{"compound": "Co1 K2 O2", "space_group": "#14", "method": "r2SCAN+U", "√⟨u_a²⟩ of K at 298 K [angstrom]": 0.141, "rms displacement of K along the b axis at 298 K [angstrom]": 0.135, "K c-axis RMS displacement at 298 K [angstrom]": 0.142, "√⟨u_a²⟩ of Co at 298 K [angstrom]": 0.115, "rms displacement of Co along the b axis at 298 K [angstrom]": 0.115, "Co c-axis RMS displacement at 298 K [angstrom]": 0.124}
{"compound": "B1 Ca1 Ni1 Rh2", "space_group": "#123", "method": "r2SCAN with spin–orbit coupling", "Ni orbital magnetic moment (spin quantization axis along c) [μB]": 0.031}